When TlAlO₂ (Fd3̄m, cubic) is calculated with r2SCAN meta-GGA, the formation energy is -2.27 eV/atom.
When weberite-type Na₂MgInF₇ is calculated with r2SCAN meta-GGA, the hydrostatic bulk modulus is 56.6 GPa.
When a (202̄5)-oriented La₂Rh₃Ga surface (R3̄m, rhombohedral) is calculated with r2SCAN meta-GGA (remark: perhaps lowered by a distortion), the surface energy is 1.25 J/m2.
We ran r2SCAN meta-GGA on Ag₅SiO₄ (Pnnm, orthorhombic) and found that its field gradient Vzz (Si) is 0.69 ×10²¹ V/m² and its field gradient's asymmetry (Si) is 0.46.
When Ca₆MnO₇(OH) (I4mm, tetragonal) is calculated with r2SCAN meta-GGA (remark: the magnetic order is undecided), the net magnetic moment is 0.25 μB/atom.
When Ir₂CoAl (P3m1, trigonal) is calculated with PBEsol+DMFT, the largest lasting moment of a d shell in the paramagnet is 0.392 μB, the largest instantaneous moment of a d shell is 1.475 μB and the mass enhancement of the quasiparticles is 1.354.
We ran derived from r²SCAN and from diffusion Monte Carlo on cohesion (with LDA's fixed nodes) on beta-B₂O₃ (Cmc2₁, orthorhombic) and found that its cohesive energy per volume by diffusion Monte Carlo is 0.900 eV/Å³.
We ran WC on ZrTi3N4 (Cmmm) and found that its density of states within about 0.2 eV of the Fermi level is 0.407 states/eV per atom.
We ran PET-OMat-S (machine-learned potential) on Ca_{La} (site 1 of 3) in La₅Ru₂Ga (Fmmm, orthorhombic) (1 in 20) and found that its substitution energy is 0.37 eV.
We ran r²SCAN+rVV10 on C₇H₁₄ClN₁₀O₆Sm (P1̄, triclinic) (remark: 4f levels left out) and found that its theoretical band gap is 4.24 eV.
When C₉H₁₄Br₄ (P1̄, triclinic) is calculated with HSE06 hybrid DFT, the theoretical band gap is 4.64 eV.
Measurements on undoped BP (F-43m) find a band gap of 2.0 eV (298 K). We ran DFT (PBEsol) on Te_{P} in wurtzite BP (P6₃mc, hexagonal) (1 in 18) and found that its theoretical widest gap near the Fermi level is 0.860 eV and its theoretical gap between filled and empty levels is 0.000 eV.